DFT results

[r²SCAN] RuZn5 (space group I4): magnetic moment per atom = 0.0 μB/atom
[r²SCAN] Y5Pa2O12 (space group C2/m): average electron effective mass = 12.00 mₑ
[r²SCAN] Tl2AlF5 (space group Cmcm): calculated E_g (with SOC) = 4.11 eV
[r²SCAN] TlFe3Te3 (space group P21/m): smallest iron–iron separation d_min = 2.44 Å, Fe–Te nearest-neighbor distance = 2.68 Å, Tl–Te nearest-neighbor distance = 3.48 Å
[r²SCAN] MnSn2 (space group P4/mmm) (remark: not the ground state; doubtful): min. optical phonon freq. at Γ (imag. as negative) = 26.98 cm^-1
[r²SCAN+U] Sr2CaNpO6 (space group P21/c): V_zz at the Sr nucleus = -5.09 ×10²¹ V/m², η_Q(Sr) = 0.34, magnitude of C_Q(Sr) = 37.6 MHz, Sr NQR frequency ν_NQR (highest line) = 6.20 MHz, V_zz at the Ca nucleus = 0.67 ×10²¹ V/m², η_Q(Ca) = 0.95
[r²SCAN] VSi2 in contact with BP(001): interfacial energy = 1.98 J m⁻²
[HSE06] Nb2C (space group P-3m1): density of states within about 0.2 eV of the Fermi energy = 0.217 states/eV per atom
[r²SCAN] Pb4ScTa3O13 (space group R3m): number of 6s electrons per lead atom in filled states = 1.8, centroid of the occupied Pb 6s PDOS (E_VBM = 0) = -5.51 eV, number of 6p electrons per lead atom in filled states = 0.9, centroid of the occupied Pb 6p PDOS (E_VBM = 0) = -2.88 eV, number of 3d electrons per scandium atom in filled states = 1.1, centroid of the occupied Sc 3d PDOS (E_VBM = 0) = -2.34 eV
[HSE06] NaCaMoF6 (space group P-31c): calculated electronic band gap = 4.6 eV
[r²SCAN+rVV10 shifted to the HSE06 gap] Rb2MnSc2Se6 (space group C2/m): long-wavelength refractive index = 2.94, high-frequency dielectric constant ε_∞ = 8.63, index of refraction n for 589 nm light = 2.60, static electronic birefringence = 0.609, Δn(589 nm) = 0.028, photon energy at which the direct absorption coefficient reaches 1 μm⁻¹ = 0.78 eV
[PBEsol+DMFT] NbCu2Al (space group Fm-3m): calculated electronic band gap = 0.0 eV